DFT results

Formula; Space group; System; Method; Remark; Result; experiment
AuPtCa4; -; (101) thin film, parent-cubic {111} orientation, thickness of about 12 Å, with replacement of the outermost calcium by magnesium; HSEsol+SOC; -; density of states within about 0.2 eV of the Fermi level 0.330 states/eV per atom; -
γ''-NbNi3; I4/mmm; -; WC; -; "density of states within about 0.2 eV of the Fermi level 0.420 states/eV per atom; mean Fermi velocity 4.006 10⁵ m/s"; -
orthorhombic MoP2; Cmc21, No. 36; -; vdW-DF-cx; -; density of states within about 0.2 eV of the Fermi level 0.169 states/eV per atom; -
orthorhombic PtCoMnHf; Pmmm, No. 47; -1% (001) biaxial strain; DFT (PBEsol); -; "density of states within about 0.2 eV of the Fermi level 0.598 states/eV per atom; mean Fermi velocity 3.763 10⁵ m/s; spin polarisation near the Fermi level -66.53 %; largest spin moment on one atom 3.119 μB; energy relative to the unstrained cell 2.624 meV/atom; mean in-plane stress, positive in tension -3.077 GPa"; -
tetragonal Sn3Ge2C; I-4m2, No. 119; -; mBEEF; -; density of states within about 0.2 eV of the Fermi level 0.107 states/eV per atom; -
hexagonal FeS; P-6m2, No. 187; at 3 GPa; HSE06 hybrid DFT; not the ground state; "density of states within about 0.2 eV of the Fermi level 0.204 states/eV per atom; spin polarisation near the Fermi level 9.66 %; largest spin moment on one atom 3.459 μB"; FeS (hexagonal) at ambient pressure: ordered moment 4 μB (for Fe, neutron diffraction)
monoclinic Ga2MgSr2As4; C2/m, No. 12; +3% [100]/[010] shear strain; r2SCAN meta-GGA; -; "density of states within about 0.2 eV of the Fermi level 0.078 states/eV per atom; energy relative to the unstrained cell 1.548 meV/atom; shear stress 0.692 GPa"; -
monoclinic ordered AgTaSe2.5S0.5; Cm, No. 8; +2% strain along [010], no Poisson relaxation; DFT (PBEsol); -; "density of states within about 0.2 eV of the Fermi level 0.058 states/eV per atom; energy relative to the unstrained cell 2.928 meV/atom; uniaxial stress, positive in tension 2.639 GPa"; -
(0001) hcp Ca surface; -; 12.8 Å thin film; optB86b-vdW; doubtful; density of states within about 0.2 eV of the Fermi level 1.479 states/eV per atom; -
orthorhombic FeCeGe2; Cmcm, No. 63; -; r2SCAN+rVV10; -; density of states within about 0.2 eV of the Fermi level 1.197 states/eV per atom; -
trigonal BiSnIn2Cu; P3m1, No. 156; at the lattice parameters of AuIn2SnBi; HSE06 hybrid DFT; -; density of states within about 0.2 eV of the Fermi level 0.424 states/eV per atom; -
CaHfSb2; R3m; on the lattice of CaTiSb2; DFT (PBEsol); -; "density of states within about 0.2 eV of the Fermi level 0.281 states/eV per atom; mean Fermi velocity 6.208 10⁵ m/s"; -
Pt3Al; Pm-3m; -0.8% biaxial strain in the (110) plane; r2SCAN+SOC; -; "density of states within about 0.2 eV of the Fermi level 0.606 states/eV per atom; mean Fermi velocity 3.671 10⁵ m/s; energy relative to the unstrained cell 2.475 meV/atom; mean in-plane stress, positive in tension -3.394 GPa"; -
HfSnSe2Te2; Cm; -; MS-PBEl; -; density of states within about 0.2 eV of the Fermi level 0.204 states/eV per atom; -
monoclinic Zr2HfN; C2, No. 5; +0.5% strain applied along the [100] axis; DFT (PBEsol); -; "density of states within about 0.2 eV of the Fermi level 0.599 states/eV per atom; energy relative to the unstrained cell 0.239 meV/atom; uniaxial stress, positive in tension 0.863 GPa"; -
rhombohedral Cr2C; R-3m, No. 166; -; HSE03; -; "density of states within about 0.2 eV of the Fermi level 0.609 states/eV per atom; mean Fermi velocity 3.880 10⁵ m/s"; -